[HSE06+D3(BJ)] monoclinic Sn2O3 (C2/m, #12), free-standing 2D crystal, 1 layer: computed band gap = 2.9 eV
[r2SCAN+U] K2MnV2O7 (P-421m), (001) surface, ending in 2 K over 2 O: outer atoms move out from slab middle (K) = -0.37 Å
[r2SCAN] rhombohedral CaLa2SnO6 (R-3, #148): mean phonon frequency (Ca) = 267 cm-1, mean phonon frequency (La) = 121 cm-1, mean phonon frequency (Sn) = 218 cm-1, mean phonon frequency (O) = 375 cm-1
[r2SCAN] tetragonal Zr3SiO8 (I-42m, #121): largest coupling of a shear thickness vibration = 85.5 %
[r2SCAN+rVV10 shifted to the HSE06 gap] tetragonal ordered Ba0.5Sr0.5Te (P4/mmm, #123): refractive index at long wavelengths = 2.33, electronic permittivity = 5.44, refractive index at 589 nm = 2.53, birefringence at long wavelengths = 0.000, birefringence at 589 nm = 0.003, onset of direct absorption at 1 per μm = 2.73 eV
[r2SCAN] tetragonal AgZnVO4 (I-4, #82): highest polar longitudinal frequency = 897 cm-1
[r2SCAN] monoclinic Ca3In2 (C2/c, #15): reflectance (450 nm) = 52 %, reflectance (550 nm) = 60 %, reflectance (633 nm) = 62 %, reflectance (650 nm) = 63 %
[r2SCAN+rVV10] orthorhombic Rb2Se3(010)/rhombohedral NaInS2(10-14) stack: work of separation = 0.42 J/m², shortest distance across = 3.02 Å, interface dipole = -1.23 eV